DFT results

When Fm-3m Pt(111) on R-3m Bi2GeTe4(0001) is calculated with r2SCAN+rVV10, the shortest distance across is 2.53 Å and the interface dipole is 1.16 eV.